At the r²SCAN+rVV10 level, cadmium diarsenide (Pna2_1) shows a mean on site force constant (Cd) of 88 N/m and a mean on site force constant (As) of 159 N/m. At the r²SCAN+U level, CuNbO3F (P-1) shows a density of 4.95 g/cm³ and an energy above competing phases of 13 meV/atom. At the DFT (r2SCAN) level, ZrCo2GaAl4 (I4/mmm) shows an interband ε2 (0.5 eV) of 37, an interband ε2 (0.75 eV) of 28, an interband ε2 (1 eV) of 27, an interband ε2 (1.25 eV) of 27, an interband ε2 (1.5 eV) of 21 and an interband ε2 (2 eV) of 18. At the r²SCAN+rVV10 shifted to the HSE06 gap level, In5As3S3 (Pmm2) shows a refractive index at 589 nm (along a) of 2.95, a refractive index at 589 nm (along b) of 3.16 and a refractive index at 589 nm (along c) of 3.19. At the r²SCAN+SOC level, RhBi2 (P-1) (remark: The undoped crystal's own electrons and holes change the coefficient by 10 μV/K or more up to 10²¹ per cm³ at 300 K, up to 10²¹ at 600 K and up to 10²¹ at 900 K, and the second set's often at heavier doping and lower temperature too. Those values hang on the overlap, and on giving electrons and holes the same relaxation time. HSE06 gives these bands no gap) shows a undoped conductivity over relaxation time (best conducting, 300 K) of 70 ×10¹⁸ per Ω m s, a undoped conductivity over relaxation time (best conducting, 600 K) of 73 ×10¹⁸ per Ω m s, a undoped conductivity over relaxation time (best conducting, 900 K) of 76 ×10¹⁸ per Ω m s, a undoped conductivity over relaxation time (second, 300 K) of 30 ×10¹⁸ per Ω m s, a undoped conductivity over relaxation time (second, 600 K) of 35 ×10¹⁸ per Ω m s and a undoped conductivity over relaxation time (second, 900 K) of 42 ×10¹⁸ per Ω m s. According to DFT (r2SCAN), MgPt5As (P4/mmm) has a plasma energy of 4.3 eV, a root mean square Fermi speed of 0.54 ×10⁶ m/s, a states of both spins at Fermi level of 0.39 per eV per atom, an electron phonon coupling lambda of 0.24, a transport electron phonon coupling of 0.25 and a phonon energy below which half of the transport coupling lies of 11 meV. At the DFT (r2SCAN) level, CaPd2Au5 (Pbam) shows a reflectance (450 nm) of 48 %, a reflectance (550 nm) of 54 %, a reflectance (633 nm) of 59 % and a reflectance (650 nm) of 59 %. At the r²SCAN+rVV10 level, a Fm-3m Al(100)/Imma Zn2SnO4(001) [spinel (100)] stack shows a shortest distance across of 1.76 Å and an interface dipole of 0.338 eV.